First-principles data

* Ba₂Ge₃Pt₄Zn in P4̄m2, No. 115: r2SCAN meta-GGA distance to the convex hull 66 meV per atom, E_coh per atom 4.78 eV per atom, electronic DOS g(E_F) 0.56 per eV per atom, band-structure Sommerfeld coefficient γ_band 13.1 mJ/(mol K²), mass density 10.68 g/cm³, DFT+SOC formation energy -0.766 eV per atom
* Ag₄AuY₅ in P4/mmm, No. 123: r2SCAN meta-GGA distance to the convex hull 4 meV per atom, E_coh per atom 4.00 eV per atom, electronic DOS g(E_F) 0.55 per eV per atom, band-structure Sommerfeld coefficient γ_band 12.9 mJ/(mol K²), mass density 7.53 g/cm³, DFT+SOC formation energy -0.453 eV per atom
* Ag2In2GeO6 in C2/m: r2SCAN meta-GGA vib. entropy (50 K) 33 J/(mol K), vib. entropy (100 K) 84 J/(mol K), vib. entropy (200 K) 178 J/(mol K), vib. entropy (298 K) 256 J/(mol K), vib. entropy (600 K) 425 J/(mol K), vib. entropy (1000 K) 559 J/(mol K)
* F₉NaRb₃Zn₂ in P3̄m1, No. 164: r2SCAN meta-GGA distance to the convex hull 5 meV per atom, E_coh per atom 3.66 eV per atom, electronic DOS g(E_F) 0.22 per eV per atom, band-structure Sommerfeld coefficient γ_band 7.8 mJ/(mol K²), mass density 4.46 g/cm³
* Ni₂P₂Sm in I4/mmm, No. 139: r2SCAN meta-GGA distance to the convex hull 0.0 meV per atom, electronic DOS g(E_F) 0.33 per eV per atom, band-structure Sommerfeld coefficient γ_band 3.90 mJ/(mol K²), mass density 7.62 g/cm³
* Ba(BrO3)2 in C2/c: r2SCAN meta-GGA constant-volume heat capacity (Cv, 50 K) 55.8 J/(mol K), constant-volume heat capacity (Cv, 100 K) 102.6 J/(mol K), constant-volume heat capacity (Cv, 200 K) 148.5 J/(mol K), constant-volume heat capacity (Cv, 298 K) 174.6 J/(mol K), constant-volume heat capacity (Cv, 600 K) 207.0 J/(mol K), constant-volume heat capacity (Cv, 1000 K) 217.8 J/(mol K)
* FeGeMn in P6̄2m, No. 189: r2SCAN meta-GGA distance to the convex hull 31 meV per atom, E_coh per atom 4.05 eV per atom, electronic DOS g(E_F) 0.61 per eV per atom, band-structure Sommerfeld coefficient γ_band 4.29 mJ/(mol K²), mass density 7.74 g/cm³
* Cu₃FeNi₁₂ in P4/mmm, No. 123: r2SCAN meta-GGA distance to the convex hull 40 meV per atom, E_coh per atom 4.50 eV per atom, electronic DOS g(E_F) 0.79 per eV per atom, band-structure Sommerfeld coefficient γ_band 29.6 mJ/(mol K²), mass density 9.19 g/cm³
* AlCr in P4/nmm, No. 129: r2SCAN meta-GGA distance to the convex hull 138 meV per atom, E_coh per atom 3.63 eV per atom, electronic DOS g(E_F) 0.36 per eV per atom, band-structure Sommerfeld coefficient γ_band 1.72 mJ/(mol K²), mass density 4.82 g/cm³
* ordered In₀.₂₅Ga₀.₇₅N in P4̄3m, No. 215: GGA-PBEsol orientation-averaged linear thermal expansion coefficient α_L(300 K) 4.113 ppm/K, Gruneisen gamma at 300 K 0.858, C_p at 300 K 36.78 J/(mol K), entropy at 298.15 K 36.22 J/(mol K)
* VPd3 in P63/mmc: r2SCAN meta-GGA distance to the convex hull 0.0 meV per atom, E_coh per atom 4.53 eV per atom, electronic DOS g(E_F) 0.72 per eV per atom, band-structure Sommerfeld coefficient γ_band 6.76 mJ/(mol K²), mass density 10.58 g/cm³
* CoW in Pmma, No. 51: PBEsol+DMFT linear specific heat coefficient γ 4.956 mJ/(mol K²)
* Ba₄GeI₄ in C2/m, No. 12: r2SCAN+rVV10 constant-volume heat capacity (Cv, 50 K) 153.0 J/(mol K), constant-volume heat capacity (Cv, 100 K) 201.6 J/(mol K), constant-volume heat capacity (Cv, 200 K) 218.7 J/(mol K), constant-volume heat capacity (Cv, 298 K) 221.4 J/(mol K), constant-volume heat capacity (Cv, 600 K) 224.1 J/(mol K), constant-volume heat capacity (Cv, 1000 K) 224.1 J/(mol K)
* CdSnAs₂ (cadmium tin arsenide) in P4̄m2, No. 115: GGA-PBEsol softest optical mode frequency at q = 0 (negative if unstable) 42.86 cm-1, orientation-averaged linear thermal expansion coefficient α_L(300 K) 4.876 ppm/K, Gruneisen gamma at 300 K 0.567, C_p at 300 K 95.60 J/(mol K), entropy at 298.15 K 161.00 J/(mol K); vs expt.: CdSnAs2 (I-42d): linear thermal expansion coefficient 4.7 10⁻⁶/K (300 K), heat capacity 97.6 J/(mol K), standard entropy 173.3 J/(mol K)
* Ge₇Hf₆Ni₁₆ in Fm3̄m, No. 225: r2SCAN meta-GGA constant-volume heat capacity (Cv, 50 K) 165 J/(mol K), constant-volume heat capacity (Cv, 100 K) 429 J/(mol K), constant-volume heat capacity (Cv, 200 K) 624 J/(mol K), constant-volume heat capacity (Cv, 298 K) 676 J/(mol K), constant-volume heat capacity (Cv, 600 K) 710 J/(mol K), constant-volume heat capacity (Cv, 1000 K) 719 J/(mol K)
* Ag₂AuMn in I4̄m2, No. 119: r2SCAN meta-GGA distance to the convex hull 77 meV per atom, E_coh per atom 3.19 eV per atom, electronic DOS g(E_F) 0.33 per eV per atom, band-structure Sommerfeld coefficient γ_band 3.12 mJ/(mol K²), mass density 11.46 g/cm³, DFT+SOC formation energy -0.101 eV per atom